DFT results

Ti4InAs3 [P63/mmc, No. 194]; HSE12; density of states within about 0.4 eV of the Fermi energy 0.401 states/eV per atom
In7N3As3Sb [Imm2, No. 44], uniaxial strain ε = -1.6% along [001]; rMS-RPBEl; density of states within about 0.4 eV of the Fermi energy 0.139 states/eV per atom
NbW2Al [I41/amd, No. 141]; r2SCAN; density of states within about 0.4 eV of the Fermi energy 0.775 states/eV per atom; configurational energy (I4/mmm ordering taken as zero) -9.409 meV/atom
La5AgSn2 [I4/mmm]; r2SCAN+SOC; density of states within about 0.4 eV of the Fermi energy 1.022 states/eV per atom